DFT results

| compound | space group | case | functional | remark | calculated band gap [eV] | lab value |
|---|---|---|---|---|---|---|
| PbCuAsS3 | Pmn21 | - | B3LYP | - | 2.1 | band gap 1.33 eV (295 K) |
| YAlS3 | Pnma | - | HSE | - | 3.2 | - |
| double perovskite Y2NiRuO6 | - | - | HSE | - | 1.8 | - |
| hexagonal close-packed Ar | - | at a pressure of 2 GPa | HISS | - | 11.5 | Ar (solid) at ambient pressure: band gap 14.2 eV (between occupied and unoccupied single-particle bands) |
| La3YN4 | Pm-3m | - | HSE | - | 0.6 | - |
| AgTlI2 | I4/mcm | (101) surface, 11.1 Å thick layer | HSE | - | 3.0 | - |
| Ba5Ga2Se8 | Cmce | - | HSE | - | 2.9 | - |
| Pt2In | P63/mmc | -1% (0001) biaxial strain | LDA | - | 0.0 | - |
| Na2Mg3F8 | C2/m | - | HSE | - | 9.1 | - |
| WMo2O6 | P42/mnm | - | HSE | - | 0.2 | - |
| Ba2GeP4 | I-42d | - | HSE | - | 1.4 | - |
| Pb2SnSTe2 | Imm2 | - | HSE | - | 0.5 | - |
| BaEr2PtO5 | Pnma | - | HSE | 4f levels left out | 4.1 | - |
| Be2ZnSSe2 | Cmc21 | - | HSE12 | - | 4.5 | - |
| Mo3Mn3B4 | Amm2 | - | r²SCAN | - | 0.0 | - |
| Y6MgRu5 | Immm | - | r²SCAN | - | 0.0 | - |
| RuIn3 | - | (100)-oriented film, approx. thickness 7 Å, Cd instead of the outermost In | r²SCAN | - | 0.0 | - |
| SrCaF4 | P4/nmm | (2,2) superlattice | HSE | - | 9.0 | - |
| Na2Mn(PO4)F | P21/c | - | HSE | - | 5.0 | - |
| TaW2Mo | - | (010)-oriented film, ~11 Å thick, indexed on the ordered crystal's axes | GGA-PBEsol | - | 0.0 | - |
| SrCaCu2Si2 | P4mm | - | GGA-PBEsol | - | 0.0 | - |
| Ca5Mg4Y | P4/mmm | (110) surface, 10.9 Å thick layer | HSEsol | - | 0.0 | - |
| CoNiCuAl | P4mm | with the lattice vectors of RuNiCuAl | rev-vdW-DF2 | - | 0.0 | - |
| C10H2I2O2S2 | P21/c | - | HSE12 | - | 2.0 | - |